Bi2InNa3 (#14)
functional: r2SCAN+rVV10
energy above the hull (EAH): 0.0 meV per atom
E_coh: 2.28 eV per atom
density of states at the Fermi energy: 0.003 per eV per atom
bare electronic specific heat coefficient γ: 0.036 mJ/(mol K²)
ρ: 5.61 g/cm3
formation enthalpy with spin-orbit coupling: -0.420 eV per atom

In2PtLi (#225)
functional: PET-OMAD-S (machine-learned potential)
wavenumber of the lowest-lying optical phonon at the Brillouin zone centre (negative if imaginary): 113.8 cm-1
directionally averaged linear coefficient of thermal expansion (CTE) at 300 K: 16.70 10⁻⁶/K
Grüneisen constant γ at 300 K: 2.088
C_P(T = 300 K): 96.96 J/(mol K)
298.15 K entropy: 153.96 J/(mol K)

Rh5ZrSc4 (#123)
functional: r2SCAN meta-GGA
energy above the hull (EAH): 16 meV per atom
E_coh: 5.92 eV per atom
density of states at the Fermi energy: 0.51 per eV per atom
bare electronic specific heat coefficient γ: 12.0 mJ/(mol K²)
ρ: 7.76 g/cm3

ScGd3O6 (#36)
functional: r2SCAN meta-GGA
phonon entropy at 50 K: 17 J/(mol K)
phonon entropy at 100 K: 59 J/(mol K)
phonon entropy at 200 K: 149 J/(mol K)
phonon entropy at 298 K: 223 J/(mol K)
phonon entropy at 600 K: 379 J/(mol K)
phonon entropy at 1000 K: 502 J/(mol K)

Zn3Ni2Ta2 (#12)
functional: PBEsol+DMFT
linear specific heat coefficient γ: 10.262 mJ/(mol K²)

CrMnCo2 (P4/mmm)
functional: r2SCAN meta-GGA
energy above the hull (EAH): 140 meV per atom
E_coh: 4.01 eV per atom
density of states at the Fermi energy: 0.67 per eV per atom
bare electronic specific heat coefficient γ: 6.32 mJ/(mol K²)
ρ: 7.81 g/cm3

TiVMo6 (P4/mmm)
functional: r2SCAN meta-GGA
energy above the hull (EAH): 26 meV per atom
E_coh: 5.50 eV per atom
density of states at the Fermi energy: 0.55 per eV per atom
bare electronic specific heat coefficient γ: 10.32 mJ/(mol K²)
ρ: 9.17 g/cm3

IrNiRu2Sr2As4 (#21), -2.4% biaxial strain in the (010) plane
functional: PBEsol+DMFT
linear specific heat coefficient γ: 13.98 mJ/(mol K²)

CuAg4Au4 (I4/mmm)
functional: r2SCAN meta-GGA
energy above the hull (EAH): 39 meV per atom
E_coh: 3.26 eV per atom
density of states at the Fermi energy: 0.27 per eV per atom
bare electronic specific heat coefficient γ: 5.76 mJ/(mol K²)
ρ: 14.1 g/cm3
formation enthalpy with spin-orbit coupling: -0.031 eV per atom

Sr2Ca3As4 (P21/c)
functional: r2SCAN+rVV10
phonon entropy at 50 K: 37.8 J/(mol K)
phonon entropy at 100 K: 122.4 J/(mol K)
phonon entropy at 200 K: 251.1 J/(mol K)
phonon entropy at 298 K: 334.8 J/(mol K)
phonon entropy at 600 K: 488.7 J/(mol K)
phonon entropy at 1000 K: 602.1 J/(mol K)

MgY2P (#166)
functional: r2SCAN+rVV10
energy above the hull (EAH): 126 meV per atom
E_coh: 4.38 eV per atom
density of states at the Fermi energy: 0.59 per eV per atom
bare electronic specific heat coefficient γ: 5.56 mJ/(mol K²)
ρ: 3.56 g/cm3

V2W4CN5 (#156), on the lattice of Nb4V2CN5
functional: PBEsol+DMFT
linear specific heat coefficient γ: 20.33 mJ/(mol K²)

WRu3 (P-6m2)
functional: r2SCAN meta-GGA
energy above the hull (EAH): 131 meV per atom
E_coh: 6.63 eV per atom
density of states at the Fermi energy: 0.98 per eV per atom
bare electronic specific heat coefficient γ: 9.20 mJ/(mol K²)
ρ: 14.31 g/cm3
formation enthalpy with spin-orbit coupling: 0.081 eV per atom

Os2B3 (P63/mmc)
functional: DFT (PBEsol)
298.15 K entropy: 77.75 J/(mol K)

ZrHfAs2S2 (#44)
functional: r2SCAN meta-GGA
energy above the hull (EAH): 3 meV per atom
E_coh: 5.33 eV per atom
density of states at the Fermi energy: 0.18 per eV per atom
bare electronic specific heat coefficient γ: 2.58 mJ/(mol K²)
ρ: 7.00 g/cm3
formation enthalpy with spin-orbit coupling: -1.377 eV per atom

AlAg2Ca3 (#123)
functional: r2SCAN meta-GGA
energy above the hull (EAH): 54 meV per atom
E_coh: 2.85 eV per atom
density of states at the Fermi energy: 0.61 per eV per atom
bare electronic specific heat coefficient γ: 8.58 mJ/(mol K²)
ρ: 3.98 g/cm3